According to r2SCAN, ordered In₀.₂Ga₀.₈P₀.₄As₀.₆ [R3m] (P = 4 GPa) has a lowest zone-center optical phonon frequency (negative if imaginary) of 42.00 cm⁻¹.
According to r2SCAN, Ga₂Si₂O₇ [C2/m] (same cell size and shape as Al₂Si₂O₇) has a lowest zone-center optical phonon frequency (negative if imaginary) of -69.33 cm⁻¹, an orientationally averaged electronic relative permittivity ε_r,∞ of 3.174 and a directionally averaged long-wavelength refractive index of 1.782.